[r2SCAN with HSE06 band edges] SiC in P6_3mc, B incorporated on the C sublattice, at (0, 0, 0.17), Wyckoff 2a: transition level above valence band (+1/0) = 0.47 eV, transition level below conduction band (+1/0) = 2.40 eV, transition level above valence band (0/-1) = 1.02 eV, transition level below conduction band (0/-1) = 1.85 eV [experiment: SiC (6H, P63mc): defect level above the valence band = 300 meV (for B, acceptor), defect level above the valence band = 723 meV (for B, acceptor, cubic site, photoluminescence)]